DFT results

1. AgCoRhF6 (P312), at T = 300 K: r2SCAN+U phononic part of the thermal conductivity for heat flow along the crystallographic a axis 2.3 W m⁻¹ K⁻¹, lattice thermal conductivity κl in the b direction 2.3 W m⁻¹ K⁻¹, κ_lat (c axis) 1.1 W m⁻¹ K⁻¹
2. KSb(SO4)2 (P21/c): r2SCAN meta-GGA ΔEf -1.6 eV/atom
3. alpha-quartz SiO2 (P3221), Ga on Si's site next to Sn on Si's site: PBE0 (remark: the host may rearrange around Ga_Si–Sn_Si(+1)) E_bind for (Ga_Si–Sn_Si)^+ formed from Ga_Si^+ + Sn_Si^0 (isolated defects minus complex) 0.18 eV
4. La3Y4S8 (001) (C2/m), terminated by Y3S4 over S: r2SCAN meta-GGA WF 2.7 eV
5. La4Sb2O (P21/m): r2SCAN+rVV10 5p-projected electron count per Sb site in the occupied bands 3.7, occupied Sb 5p band centre relative to EF -2.55 eV, 2p-projected electron count per O site in the occupied bands 4.6, occupied O 2p band centre relative to EF -5.45 eV
6. Pb2AcUS6 (R3): r2SCAN+rVV10 average QTAIM charge of Pb 1.11 e, average QTAIM charge of Ac 2.11 e, average QTAIM charge of U 2.21 e, average QTAIM charge of S -1.09 e
7. ZrCu2Cd (Fm-3m): r2SCAN meta-GGA C11 174 GPa, C12 104 GPa, C44 81.5 GPa
8. Sr2Cu4Al5 (Fmmm): r2SCAN meta-GGA (remark: metallic, and in good metals electrons carry most of the heat) Pugh's ductility index (B/G) 1.82, compressional wave velocity 5.04 km/s, S-wave velocity VS 2.84 km/s, mean acoustic wave velocity 3.16 km/s, Debye temperature θD 352 K, minimum lattice contribution to the thermal conductivity 0.84 W m⁻¹ K⁻¹